Simulation summary

Cs1 Mo1 O6 Te1 (P312, no. 149) was studied in SOGGA, where its ΔEf equals -1.65 eV per atom. Within r2SCAN+rVV10, Tl3La2ScS6 (thallium lanthanum scandium sulfide) (C2/m, no. 12) is found to have a ΔEf of -1.67 eV per atom. Within r2SCAN+rVV10, C10H8Br2HgN2S2 (C2/c, no. 15) is found to have a C 2p electron count per atom (filled states) of 2.8, a normalized first moment of the occupied C 2p projected density of states about the VBM of -4.84 eV, a S 3p electron count per atom (filled states) of 3.8, a normalized first moment of the occupied S 3p projected density of states about the VBM of -2.81 eV, a Br 4p electron count per atom (filled states) of 5.6 and a normalized first moment of the occupied Br 4p projected density of states about the VBM of -0.94 eV. Ge3 Sb1 Sc8 Te4 (R-3m, no. 166) was studied in DFT-r2SCAN, where its maximum ρλ over the transport axes equals 43.2 ×10⁻¹⁶ Ω m². intermetallic Ba3PdPt (C2/m, no. 12) was studied in DFT-r2SCAN, where its C46 equals 0.7 GPa. Within r2SCAN+rVV10, a film of Ba2In2O5(100) on Mg2NF(001) is found to have a minimum atom–atom distance between film and substrate of 2.00 Å. Within DFT-r2SCAN, SrTiN2 (P4/nmm) (at 600 K) is found to have an a-axis κph within one 100 nm crystallite of 4.7 W/m·K, a b-axis lattice thermal conductivity of a single 100 nm grain of 4.7 W/m·K and a lattice thermal conductivity along the c axis within a single 100 nm grain of 3.6 W/m·K. the F2 Mn1 O1 (0 1 0) surface (P21/c, no. 14) (12.3 Å thin film) was studied in SevenNet-0 (machine-learned potential), where its surface energy equals 0.37 J/m². chalcopyrite GaAlN2 (evaluated at temperature T = 300 K) was studied in DFT-r2SCAN, where its wavenumber below which vibrational modes carry 50% of the heat current equals 99 cm⁻¹ and its wavenumber below which vibrational modes carry 90% of the heat current equals 184 cm⁻¹. C2 Ge1 Sb1 Sc4 (P-6m2, no. 187) was studied in DFT-r2SCAN, where its bare intraband plasma frequency ħω_p equals 4.67 eV, its lowest bare plasma energy over all polarisations equals 0.97 eV, its lowest bulk plasmon energy equals 14.80 eV, its −ε1/ε2 at 633 nm equals 0.12, its solar absorptivity of the opaque material equals 46 % and its visible light transmission (VLT) through a 10 nm film equals 32 %. Within DFT-r2SCAN, Ba2HfTaS6 (barium hafnium tantalum sulfide) (R-3m, no. 166) is found to have a mass density of 5.65 g/cm³. Antimony substituting for sulfur (Sb_S) (site 1 of 2) in a sheet of ZrTiSnS6 (zirconium titanium tin sulfide) (1-in-24 replacement) was studied in DFT-PBEsol (remark: doubtful), where its workfunction equals 5.68 eV. KScO2 (R-3m) was studied in r2SCAN with HSE06 band edges (remark: only lower bounds), where its p-type pinning level above the valence band edge equals 0.42 eV and its depth of the n-type pinning level below EC equals 1.47 eV. Within r2SCAN+rVV10, a film of Co2MnGe(100) on MgO(100) (remark: this method failed a lab check: work of separation) is found to have a work of separation W_sep of 2.03 J/m². Pnma GeS(100) on Pnma MgB4(100) was studied in r2SCAN+rVV10, where its work of separation W_sep equals 0.61 J/m² and its minimum atom–atom distance between film and substrate equals 2.26 Å. C8H11Br3Ti (P-1, no. 2) was studied in r2SCAN+rVV10, where its computed Eg equals 2.39 eV.